Simulation summary

At the PET-MAD-S 1.6 (machine-learned potential) level, Y3Rh2ZnAu2 (space group Ama2) (+3% shear strain between [100] and [001]) shows an energy difference ΔE with respect to the unstrained lattice of 2.481 meV per atom and a σ_shear of 1.280 GPa.

According to PBEsol, Cd2Hg3Se5 (space group R3m) has a heat of formation of -0.35 eV/atom.

According to r2SCAN+rVV10, As2 K2 Mg1 Yb1 (space group P4̄m2, #115) has an average net Bader charge per K atom of 0.74 e, an average net Bader charge per Yb atom of 1.29 e, an average net Bader charge per Mg atom of 1.51 e and an average net Bader charge per As atom of -2.14 e.

At the r2SCAN+rVV10 level, Pt2 Rh1 S6 (space group C2/m, #12) shows a bulk resistivity times mean free path along the axis where the product is largest of 102 ×10⁻¹⁶ Ω m².

At the r2SCAN+rVV10 level, a (010) slab of molybdenum trioxide (MoO₃) (space group Pc, #7) (terminated by O over half a plane of O and O) shows a calculated band gap at the surface of 1.56 eV.

At the r²SCAN level, Br1 C1 La1 N2 (space group P2₁/m, #11) shows a mh* (4° from a) of 2.7 m_e, a hole eff. mass (b direction) of 6.9 m_e and a valence-band hole effective mass at an angle of 4° to the reciprocal axis c* of 27 m_e.

At the r2SCAN+rVV10 level, the Pb(111)–1L-WSSe (S side down) interface shows an energy per unit area to separate the interface into unrelaxed slabs of 0.410 J m⁻², a sheet-to-surface distance of 3.30 angstrom, a contact work function of 3.86 eV and an E_vac(with sheet) − E_vac(without sheet) of -0.182 eV.

At the SOGGA level, Co2 Cu3 Pt2 (space group I4mm, #107) shows a calculated bandgap energy of 0.00 eV.

At the r2SCAN+rVV10 level, Br4 Ra4 Sb1 (space group C2/m, #12) shows a C_abs/V of a small sphere in water (400–700 nm) of 8.7 μm²/μm³ and a C_abs/V of a small sphere in water (700–1350 nm) of 8.4 μm²/μm³.

At the r²SCAN level, Ni2TaSn (space group P63/mmc) shows a per-atom electron population of the occupied Sn(5p) states of 3.1 and a centroid of the occupied Sn 5p PDOS (EF = 0) of -4.12 eV.

At the r²SCAN level, Ho1 In1 Pt2 (space group P6₃/mmc, #194) shows a Δa/a0 in percent at a ΔV/V0 of 1% of 0.27 and a % change in c per 1% change in cell volume of 0.45.

According to r²SCAN, Pd1 Rh3 V2 (space group Cmmm, #65) has a Js of 0.22 T and a DOS spin polarization at EF of 44 %.

According to r2SCAN+rVV10, Fm-3m Pd(111) on R-3c Al2O3(0001) has a closest atomic contact across the interface of 2.47 angstrom and an interfacial dipole energy of 0.642 eV.

According to r²SCAN, In11 Sc9 Zr4 (space group Cmmm, #65) has an average Bader volume per Sc atom of 14.1 Å³, an average Bader volume per Zr atom of 20.9 Å³ and an average Bader volume per In atom of 29.8 Å³.

At the BEEF-vdW level, Fe substituting for Pt (next to 8 Cr and 4 Pt) in Cr5Pt3 (space group Cmmm) (1 in 12) (remark: doubtful: it includes the strain energy of another functional's geometry) shows a substitutional energy of 0.30 eV.

At the r2SCAN+U+rVV10 level, copper(I) nitrate (CuNO₃) (space group Cc, #9) shows a calculated direct band gap of 2.09 eV.

At the r²SCAN level, Ba2 Cu1 Pd4 Sb3 (space group P4̄m2, #115) shows a theoretical density of 8.03 g/cm³.

At the HSE06 + spin-orbit coupling level, mobile electrons in ordered Ga₀.₅Al₀.₅Te (space group P6̄m2, #187) shows a (PF/τ)_max (600 K, abs(S) ≥ 100 μV/K) of 22 ×10¹⁰ W/(m K² s).

At the r2SCAN+rVV10 level, Cr1 K1 P2 S6 Se1 (space group C2, #5) shows a heat of formation of -0.69 eV/atom.

According to r2SCAN+rVV10, RuO₂(110) on a ScAl₃(100) substrate has an ideal work of separation of 4.36 J m⁻², a closest atomic contact across the interface of 1.80 angstrom and a ΔΦ (film relative to the substrate) of 1.77 eV.

At the r2SCAN+rVV10 level, non-crystalline 33.3Al₂O₃·66.7TiO₂ (remark: a learned potential made the glass) shows an optical dielectric constant of 4.28 and an εs of 17.8.

At the r²SCAN level, Ir1 Ni1 Ta1 (space group P6₃/mmc, #194) shows a C_abs/V of a small sphere in water (400–700 nm) of 7.7 μm²/μm³ and a C_abs/V of a small sphere in water (700–1350 nm) of 4.3 μm²/μm³.

According to PET-OMat-S (machine-learned potential), PtZn2Ga (space group P63/mmc) has a lowest zone-centre optic mode frequency (negative when imaginary) of 43.69 cm-1.

At the EAM (force field) level, Al2 Au1 Zr1 (space group P4/mmm, #123) (remark: doubtful: it relaxed to a cell whose proportions differ from the given one's by over 8%) shows a lowest zone-centre optic mode frequency (negative when imaginary) of 69.60 cm-1.